{"formula": "a-Te47Ge29Sb24", "xc": "HSE", "remark": "a learned potential made the glass", "calculated gap without tail states [eV]": 1.185}
{"formula": "a-S74As26", "xc": "r2SCAN+D3", "remark": "a learned potential made the glass", "calculated gap without tail states [eV]": 2.205}